Computed values

crystal & symmetry & system & functional & remark & result \\
\hline
trigonal SrCdO₂H₂Cl₂ & P3m1 & - & r²SCAN+rVV10 & - & electron mass (in the ab plane) 0.41 m_e; electron mass (along c) 0.67 m_e \\
GaTi$_{3}$Zr$_{3}$Sb$_{2}$ & P-62m, #189 & neutral Sb self-interstitial, supercell of 27 atoms & HSE06 & - & density of states within about 0.4 eV of the Fermi level 0.448 states/eV per atom \\
In$_{7}$Sc & Fm-3m, #225 & - & r2SCAN & - & bulk modulus 52 GPa \\
HfCr$_{2}$RbO$_{8}$ & C2/m, #12 & - & r²SCAN+U & - & nearest neighbours (Cr–O) 1.60 Å; nearest neighbours (Hf–O) 2.05 Å; nearest neighbours (Rb–O) 2.99 Å \\
La$_{2}$MgSiO$_{6}$ & I4/m, #87 & (001) plane strained biaxially by -2.4% & r2SCAN & - & lowest optical phonon at the zone centre (negative if imaginary) 82.37 cm⁻¹; mean electronic relative permittivity 4.381; long-wavelength refractive index (mean over directions) 2.093; birefringence (extraordinary less ordinary index) 0.047 \\
TaTiCAs & P-3m1, #164 & - & r2SCAN & - & electrons per atom (filled shells, Ti 3d) 2.8; band centre from the Fermi level (filled shells, Ti 3d) -2.72 eV; electrons per atom (filled shells, Ta 5d) 3.9; electrons per atom (filled shells, C 2p) 3.4; band centre from the Fermi level (filled shells, C 2p) -4.26 eV; electrons per atom (filled shells, As 4s) 1.6 \\
Ga$_{2}$MnSc$_{8}$ & Immm, #71 & - & r2SCAN & - & largest spin moment within a sphere 3.99 μB \\
CoSc$_{2}$GeSi & C2/m, #12 & - & r2SCAN & - & elastic constant (C46) -0.8 GPa \\
WLi$_{4}$O$_{5}$ & P-1, #2 & vacancy on the W sublattice & r²SCAN with HSE06 band edges & - & transition level above valence band (+1/0) 1.72 eV; transition level below conduction band (+1/0) 3.33 eV; transition level above valence band (0/-1) 2.28 eV; transition level below conduction band (0/-1) 2.78 eV \\
InKCs$_{2}$Cl$_{6}$ & R-3, #148 & - & MS2 & doubtful: it includes the strain energy of another functional's geometry & energy of formation -1.85 eV/atom \\
BaRaSe$_{2}$ & R-3m, #166 & using the RaSrSe$_{2}$ cell parameters & r2SCAN & - & lowest optical phonon at the zone centre (negative if imaginary) 73.37 cm⁻¹ \\
Dy$_{3}$Si$_{2}$O$_{6}$Cl$_{5}$ & C2/m, #12 & - & r2SCAN & - & energy of formation -3.10 eV/atom \\
H$_{4}$SnNBr$_{3}$ & R3, #146 & - & HSE06 & - & lowest optical phonon at the zone centre (negative if imaginary) 37.03 cm⁻¹ \\
Mo$_{2}$VSe$_{2}$S$_{4}$ & P3m1, #156 & - & r²SCAN+rVV10 & - & hole mass (in the ab plane) 0.82 m_e; hole mass (along c) 4.5 m_e \\
MoBi$_{2}$O$_{6}$ & I-42m, #121 & - & r2SCAN & - & electron mass (in the ab plane) 0.91 m_e; electron mass (along c) 0.76 m_e \\
rhombohedral RuU₃Cs₂O₁₂ & R3̄m & - & r2SCAN & - & electrons per atom (filled shells, Cs 5p) 5.9; band centre from the valence band top (filled shells, Cs 5p) -8.11 eV; electrons per atom (filled shells, U 6d) 1.7; band centre from the valence band top (filled shells, U 6d) -4.62 eV; electrons per atom (filled shells, U 5f) 2.5; band centre from the valence band top (filled shells, U 5f) -3.30 eV \\
LaAlO$_{3}$ (lanthanum aluminum oxide) & Cmcm, #63 & T/K = 600 & r2SCAN & - & lattice thermal conductivity (a) 1.9 W/(m K); lattice thermal conductivity (b) 2.0 W/(m K); lattice thermal conductivity (c) 2.7 W/(m K) \\
ZnBa$_{3}$O$_{4}$ & R-3c, #167 & free holes & r²SCAN + spin-orbit coupling & - & Seebeck coefficient at 900 K (doping 1e+18 per cm³) 800 μV/K; Seebeck coefficient at 900 K (doping 1e+19 per cm³) 602 μV/K; Seebeck coefficient at 900 K (doping 1e+20 per cm³) 404 μV/K; Seebeck coefficient at 900 K (doping 1e+21 per cm³) 209 μV/K \\
TaPtS$_{2}$Te$_{2}$ & P3m1, #156 & - & vdW-DF2 & - & energy of formation -0.47 eV/atom \\
Ti$_{2}$HgSrO$_{6}$ & C2/c, #15 & - & r2SCAN & - & energy of formation -2.74 eV/atom \\
CdS(0001) with an Er$_{3}$Si$_{5}$ overlayer & - & - & r²SCAN with HSE06 band edges & this method failed a lab check: a barrier's change between two contacts on one III–V crystal; this method failed a lab check: a barrier's change between two nitrides or other such compounds on Si or Ge; 4f levels left out & electron barrier 0.47 eV; hole barrier 1.70 eV \\
Ir$_{3}$Ba$_{4}$O$_{10}$ & Cmce, #64 & neutral vacancy on the Ba sublattice, 8f position, fractional coordinates 0, 0.04, 0.36, barium-rich environment & r2SCAN & - & unrelaxed formation energy 7.13 eV; change of net moment 2 μB \\
MnRb$_{4}$F$_{6}$ & R-3c, #167 & - & HSE06 & - & sizes of the largest moments within atomic spheres (Mn) 4.29 μB \\
MnPt4 & C2/m & - & r2SCAN & - & elastic constant (C11) 341 GPa; elastic constant (C12) 198 GPa; elastic constant (C13) 152 GPa; elastic constant (C22) 313 GPa; elastic constant (C23) 187 GPa; elastic constant (C33) 370 GPa \\